First-principles data

Formula	Symmetry	Method	Result
MoAs₂	No. 194	DFT (r2SCAN)	unit cell volume (Z = 2) 114.6 Å³
H₅P₃O₁₀	No. 1	DFT (r2SCAN)	cell volume 185.8 Å³; number of atoms in the cell 18
Rh₄Co₂In₂BC	No. 139	DFT (r2SCAN)	unit-cell volume (20 atoms) 261.9 Å³
PbSi4C5	R3m	DFT (PBE)	cell volume (hexagonal axes) 358.7 Å³; number of atoms in the cell 30; volume per atom 11.96 Å³